Simulation summary

Task: estimate the r2SCAN with spin–orbit coupling result for holes in tetragonal SrZrO3 (space group I4/mcm).
Answer: maximum PF/τ at 300 K 31 ×10¹⁰ W/(m K² s), maximum PF/τ at 600 K 57 ×10¹⁰ W/(m K² s) and maximum PF/τ at 900 K 70 ×10¹⁰ W/(m K² s)

Task: estimate the HSE06 with spin–orbit coupling result for electrons in HgNO3I (space group #62).
Answer: maximum PF/τ at 300 K 9.7 ×10¹⁰ W/(m K² s), maximum PF/τ at 600 K 19 ×10¹⁰ W/(m K² s) and maximum PF/τ at 900 K 25 ×10¹⁰ W/(m K² s)